Calculated properties

At the PBEsol+DMFT level, D022 titanium trialuminide (TiAl3) in I4/mmm shows an electronic heat capacity coefficient of 4.452 mJ/(mol K²). According to PBEsol+DMFT, orthorhombic Pt$_{2}$Pd$_{3}$Ni$_{3}$ in Pmmm (using the Fe$_{2}$Pd$_{3}$Ni$_{3}$ cell parameters) has an electronic heat capacity coefficient of 53.064 mJ/(mol K²). According to DFT (r2SCAN), tetragonal Sc$_{4}$Ge$_{2}$N in I4/mmm has a formation energy relative to the convex hull of 61 meV atom⁻¹, an E$_{coh}$ per atom of 5.32 eV/atom, a N(E$_{F}$) of 0.70 per eV per atom, a band value of the electronic specific heat coefficient of 11.48 mJ/(mol K²) and a density of 4.40 g/cm³. According to DFT (r2SCAN), hexagonal Fe$_{6}$NiP$_{4}$ in P$\bar{6}$m2 has a formation energy relative to the convex hull of 107 meV atom⁻¹, an E$_{coh}$ per atom of 4.47 eV/atom, a N(E$_{F}$) of 0.51 per eV per atom, a band value of the electronic specific heat coefficient of 13.2 mJ/(mol K²) and a density of 6.86 g/cm³. According to PBEsol+DMFT, ScTi2N3 in P-3m1 has an electronic heat capacity coefficient of 5.886 mJ/(mol K²). According to r²SCAN, quasi-harmonic to first order, at constant pressure, with the electrons' part, if any, Ti2Zn3Al3 in Pmmm has a r2SCAN-calculated heat capacity Cp at 300 K of 185.6 J/(mol K). According to self-consistent phonons (a learned potential corrected by r²SCAN, on DFT's structure as the potential relaxed it when warm), LuRhO$_{3}$ perovskite (temperature: 300) has a vibrational entropy at 300 K from SCPH with an r2SCAN-corrected machine-learning potential of 102.0 J/(mol K), a minimum T with no imaginary phonon modes (SCPH + r²SCAN-corrected MLIP) of 0.0 K and an anharmonicity measure σ^A at 300 K without zero-point motion (SCPH, r2SCAN-corrected potential) of 0.19. According to DFT (r2SCAN), tetragonal Hf$_{2}$TaRh in P4/mmm has a formation energy relative to the convex hull of 32 meV atom⁻¹, an E$_{coh}$ per atom of 6.98 eV/atom, a N(E$_{F}$) of 0.69 per eV per atom, a band value of the electronic specific heat coefficient of 6.52 mJ/(mol K²), a density of 14.41 g/cm³ and a formation energy per atom including spin-orbit coupling of -0.457 eV/atom.